{"compound": "tetragonal CePa₄O₁₀", "space_group": "#139", "method": "r²SCAN", "formation energy [eV per atom]": -3.88}